DFT results

Compound & Symmetry & Theory & Result \\
\hline
K2Au3 & R-3m & r2SCAN meta-GGA & volume of the unit cell (hexagonal axes) 819.6 Å³; number of formula units Z 6 \\
ZnSeO4 & Pnma & r²SCAN+rVV10 & volume of the unit cell (Z = 4) 293.0 Å³ \\
FeO₃Sc & Pnma, no. 62 & r²SCAN+U & volume of the unit cell (Z = 4) 206.2 Å³ \\
CsSi₂Ta₈Te₈ & P422, no. 89 & r²SCAN+rVV10 & volume of the unit cell 518.3 Å³; number of atoms in the cell 19 \\
BaKNbO₄ & C2/m, no. 12 & r2SCAN meta-GGA & volume of the unit cell (Z = 4) 518.6 Å³ \\
cesium bisulfate & P2₁/m, no. 11 & r²SCAN+rVV10 & volume of the unit cell 216.0 Å³; number of formula units Z 2 \\
ZnSe & Pmmn & Stillinger-Weber (force field) & volume of the unit cell (12 atoms) 322.4 Å³ \\
Cd₂ISb & I-42d, no. 122 & r2SCAN meta-GGA & volume of the unit cell (Z = 4) 609.1 Å³ \\
iron diantimonide & Pnnm, no. 58 & DFT (PBE) & volume of the unit cell (6 atoms) 123.7 Å³ \\
IrCu & I41/amd & SevenNet-0 (machine-learned potential) & volume of the unit cell 106.2 Å³; number of formula units Z 4; volume per atom 13.27 Å³ \\
CrFe₁₁Si₄ & P4mm, no. 99 & r2SCAN meta-GGA & volume of the unit cell (16 atoms) 178.9 Å³ \\
GeLuPt & P-6m2, no. 187 & r2SCAN meta-GGA & volume of the unit cell 112.4 Å³; number of atoms in the cell 6 \\